Computed values

DFT (r2SCAN) predicts that a neutral missing In atom in lanthanum indate [P63cm] (under indium-rich conditions) has a formation energy of 7.93 eV.

DFT-LDA predicts that a neutral missing Pb atom (site 1 of 8) in ordered PbS0.625Se0.375 [Pm] (supercell size: 32 atoms, reference: pure elements) (remark: doubtful: it includes the strain energy of another functional's geometry) has a formation energy of 2.56 eV.

DFT (PBEsol) gives neutral antisite As on the In sublattice (next to 2 As and 2 Sb) in ordered InAs0.2Sb0.8 [Cm] (supercell size: 30 atoms, reference: pure elements) a formation energy of 1.31 eV.

DFT (PBEsol) gives neutral antisite Ga on the Rh sublattice in Sc4RhZnGa2 [R-3m] (supercell size: 32 atoms, reference: pure elements) a formation energy of 0.48 eV.

SevenNet-0 (machine-learned potential) gives a neutral Ni vacancy in CrNi3 [P63/mmc] (24-atom cell, Ni-rich) a formation energy of 1.64 eV.

r²SCAN+rVV10 predicts that a neutral missing S atom in orthorhombic silicon disulfide [Ibam] (under sulfur-rich conditions) has a formation energy of 2.63 eV.

DFT (PBEsol) predicts that neutral antisite P on the B sublattice (next to 3 N and 1 P) in B3N2P [C222] (supercell size: 24 atoms, reference: pure elements) has a formation energy of 3.61 eV.

MS1 gives a neutral missing La atom in La2FePdO6 [R-3] (supercell size: 30 atoms, reference: pure elements) (remark: not the ground state; doubtful: it includes the strain energy of another functional's geometry) a formation energy of 7.37 eV.

DFT-LDA predicts that a neutral missing B atom (next to 3 N) in B5N3P2 [Imm2] (supercell size: 70 atoms, reference: pure elements) (remark: doubtful: it includes the strain energy of another functional's geometry) has a formation energy of 2.79 eV.

DFT (r2SCAN) predicts that a neutral missing Sn atom in AuSn [Cmcm] (under tin-rich conditions) has a formation energy of 0.50 eV.

r²SCAN+U gives a neutral missing Y atom in perovskite YTiO3 [Pnma] (under yttrium-rich conditions) a formation energy of 4.21 eV.

AM05 predicts that a neutral As-on-Ga antisite (site 1 of 4) in Ga2AlN2As [Pm] (24-atom cell, from the pure elements) (remark: doubtful: it includes the strain energy of another functional's geometry) has a formation energy of 2.55 eV.

hybrid DFT (HSE06) gives a neutral missing Zn atom in Ti2ZnO [P21/m] (supercell size: 32 atoms, reference: pure elements) (remark: doubtful: it includes the strain energy of another functional's geometry) a formation energy of 2.24 eV.

DFT (r2SCAN) predicts that a neutral Sc-on-Ir antisite in ScIrNiIn [F-43m] (32-atom cell, from the pure elements) has a formation energy of 2.11 eV.

r²SCAN+rVV10 gives a neutral Ba vacancy in BaPdS2 [Cmcm] (Ba-rich) a formation energy of 6.59 eV.

MACE-MPA-0 (machine-learned potential) predicts that a neutral missing O atom (site 3 of 7) in LiBi4Nb3O14 [C2/c] (supercell size: 44 atoms, reference: pure elements) has a formation energy of 3.48 eV.

rSCAN gives neutral C in an interstitial position in NbWAl6 [C2/m] (supercell size: 24 atoms, reference: pure elements) (remark: doubtful: it includes the strain energy of another functional's geometry) a formation energy of 1.93 eV.

r²SCAN+D3(BJ) predicts that a neutral missing Pt atom in PtSTe [C2/m] (supercell size: 36 atoms, reference: pure elements) has a formation energy of 2.63 eV.

rev-vdW-DF2 gives a neutral missing As atom (8-fold site) in Ca2CdAs2 [Cmc21] (supercell size: 30 atoms, reference: pure elements) (remark: doubtful: it includes the strain energy of another functional's geometry) a formation energy of 2.85 eV.

DFT (r2SCAN) gives a neutral Mg vacancy in Mg2C3 [C2/m] (Mg-rich) a formation energy of 3.11 eV.

DFT (PBEsol) predicts that neutral antisite As on the Zn sublattice in zinc diarsenide [I4122] (24-atom host supercell, Zn-rich regime) (remark: doubtful) has a formation energy of 1.77 eV.

r²SCAN+rVV10 predicts that a neutral missing As atom in CdInAsS [R3m] (under arsenic-rich conditions) has a formation energy of 2.45 eV.

DFT (r2SCAN) gives a neutral missing Si atom in Ti5Si2C3 MAX phase (under silicon-rich conditions) a formation energy of 2.06 eV.

DFT (r2SCAN) predicts that a neutral As vacancy in Sc5As4Te [Immm] (site 4j at 0.5 0 0.1, As-rich) has a formation energy of 3.70 eV.

DFT (PBEsol) predicts that a neutral missing Te atom in Sc5Ge2Te2 [Cmce] (supercell size: 36 atoms, reference: pure elements) has a formation energy of 3.96 eV.

r²SCAN+rVV10 gives a neutral missing As atom in SiAs4Se8 [F-43m] (under arsenic-rich conditions) a formation energy of 1.58 eV.

DFT (r2SCAN) gives a neutral missing Ga atom in W2GaB2 [Pmmn] (under gallium-rich conditions) a formation energy of -0.32 eV.

DFT (PBEsol) gives a neutral missing Ca atom in CaMnAsH [P4/nmm] (supercell size: 32 atoms, reference: pure elements) a formation energy of 4.12 eV.

hybrid DFT (HSE06) gives neutral H in an interstitial position in ordered Cd0.5Hg0.5S0.25Te0.75 [Pmm2] (supercell size: 32 atoms, reference: pure elements) (remark: doubtful: it includes the strain energy of another functional's geometry) a formation energy of 1.06 eV.

DFT (r2SCAN) gives a neutral missing Mg atom (next to 4 Mg and 4 Pt) in Mg5Pt2 [P-1] (28-atom host supercell, Pt-rich regime) a formation energy of 0.86 eV.

hybrid DFT (HSE06) gives a neutral Al vacancy (site 3 of 4) in ZrCu4Al8 [Immm] (26-atom cell, from the pure elements) (remark: doubtful: it includes the strain energy of another functional's geometry) a formation energy of 0.02 eV.

DFT (r2SCAN) gives a neutral Ge vacancy in BaRh2Ge2 [I4/mmm] (Ge-rich) a formation energy of 2.79 eV.